According to r2SCAN, YPt2Si (yttrium platinum silicide) in Pnma has an interband imaginary permittivity ε″ at 3 eV of 13 and an interband imaginary permittivity ε″ at 5 eV of 8.6.

According to r2SCAN, Ba2Pd4ZnGe3 in P-4m2 has an interband imaginary permittivity ε″ at 0.5 eV of 73, an interband imaginary permittivity ε″ at 0.75 eV of 51, an interband imaginary permittivity ε″ at 1 eV of 32, an interband imaginary permittivity ε″ at 1.25 eV of 21, an interband imaginary permittivity ε″ at 1.5 eV of 18 and an interband imaginary permittivity ε″ at 2 eV of 13.

At the r2SCAN level, intermetallic Nb2WGa2 in P4/mbm shows an interband imaginary permittivity ε″ at 0.5 eV of 76, an interband imaginary permittivity ε″ at 0.75 eV of 52, an interband imaginary permittivity ε″ at 1 eV of 38, an interband imaginary permittivity ε″ at 1.25 eV of 33, an interband imaginary permittivity ε″ at 1.5 eV of 24 and an interband imaginary permittivity ε″ at 2 eV of 19.

At the r2SCAN level, intermetallic Sc4AgAu2Zn in R-3m shows an interband imaginary permittivity ε″ at 3 eV of 8.5 and an interband imaginary permittivity ε″ at 5 eV of 6.7.

According to r2SCAN, intermetallic NiPd3Zn4 in I4/mmm has an interband imaginary permittivity ε″ at 3 eV of 8.4 and an interband imaginary permittivity ε″ at 5 eV of 7.2.

At the r2SCAN level, Ca2MgZn in P4/mmm shows an interband imaginary permittivity ε″ at 0.5 eV of 24, an interband imaginary permittivity ε″ at 0.75 eV of 7.9, an interband imaginary permittivity ε″ at 1 eV of 3.9, an interband imaginary permittivity ε″ at 1.25 eV of 3.0, an interband imaginary permittivity ε″ at 1.5 eV of 9.6 and an interband imaginary permittivity ε″ at 2 eV of 10.

At the r2SCAN level, Ru2GeSb in Pmc2_1 shows an interband imaginary permittivity ε″ at 0.5 eV of 6.4, an interband imaginary permittivity ε″ at 0.75 eV of 12, an interband imaginary permittivity ε″ at 1 eV of 21, an interband imaginary permittivity ε″ at 1.25 eV of 16, an interband imaginary permittivity ε″ at 1.5 eV of 13 and an interband imaginary permittivity ε″ at 2 eV of 18.

According to r2SCAN, Nb4CN in C2/m has an interband imaginary permittivity ε″ at 0.5 eV of 27, an interband imaginary permittivity ε″ at 0.75 eV of 25, an interband imaginary permittivity ε″ at 1 eV of 31, an interband imaginary permittivity ε″ at 1.25 eV of 29, an interband imaginary permittivity ε″ at 1.5 eV of 26 and an interband imaginary permittivity ε″ at 2 eV of 21.

At the r2SCAN level, intermetallic TaPd5Pt2 in Pbam shows an interband imaginary permittivity ε″ at 3 eV of 19 and an interband imaginary permittivity ε″ at 5 eV of 5.9.

According to r2SCAN, LiCrAsO in Pmma has an interband imaginary permittivity ε″ at 0.5 eV of 4.3, an interband imaginary permittivity ε″ at 0.75 eV of 9.8, an interband imaginary permittivity ε″ at 1 eV of 10, an interband imaginary permittivity ε″ at 1.25 eV of 11, an interband imaginary permittivity ε″ at 1.5 eV of 8.4 and an interband imaginary permittivity ε″ at 2 eV of 6.6.

According to r2SCAN, intermetallic Ti6Fe5Ru in Immm has an interband imaginary permittivity ε″ at 0.5 eV of 19, an interband imaginary permittivity ε″ at 0.75 eV of 18, an interband imaginary permittivity ε″ at 1 eV of 18, an interband imaginary permittivity ε″ at 1.25 eV of 18, an interband imaginary permittivity ε″ at 1.5 eV of 22 and an interband imaginary permittivity ε″ at 2 eV of 36.

At the r2SCAN level, Cu2SbSe4 in P-42m shows an interband imaginary permittivity ε″ at 0.5 eV of 20, an interband imaginary permittivity ε″ at 0.75 eV of 8.7, an interband imaginary permittivity ε″ at 1 eV of 7.6, an interband imaginary permittivity ε″ at 1.25 eV of 5.3, an interband imaginary permittivity ε″ at 1.5 eV of 4.9 and an interband imaginary permittivity ε″ at 2 eV of 5.5.

According to r2SCAN, intermetallic GdPt in Pnma has an interband imaginary permittivity ε″ at 3 eV of 15 and an interband imaginary permittivity ε″ at 5 eV of 8.2.

According to r2SCAN+rVV10, Zn2InSb2 (zinc indium antimonide) in I4/mmm has an interband imaginary permittivity ε″ at 0.5 eV of 53, an interband imaginary permittivity ε″ at 0.75 eV of 27, an interband imaginary permittivity ε″ at 1 eV of 12, an interband imaginary permittivity ε″ at 1.25 eV of 9.9, an interband imaginary permittivity ε″ at 1.5 eV of 14 and an interband imaginary permittivity ε″ at 2 eV of 19.

At the r2SCAN level, Ru5Zn2B4 in Pbam shows an interband imaginary permittivity ε″ at 0.5 eV of 37, an interband imaginary permittivity ε″ at 0.75 eV of 21, an interband imaginary permittivity ε″ at 1 eV of 20, an interband imaginary permittivity ε″ at 1.25 eV of 19, an interband imaginary permittivity ε″ at 1.5 eV of 20 and an interband imaginary permittivity ε″ at 2 eV of 22.

At the r2SCAN level, CeIr2Ge2 (cerium iridium germanide) in P4/nmm shows an interband imaginary permittivity ε″ at 0.5 eV of 48, an interband imaginary permittivity ε″ at 0.75 eV of 35, an interband imaginary permittivity ε″ at 1 eV of 42, an interband imaginary permittivity ε″ at 1.25 eV of 27, an interband imaginary permittivity ε″ at 1.5 eV of 23 and an interband imaginary permittivity ε″ at 2 eV of 20.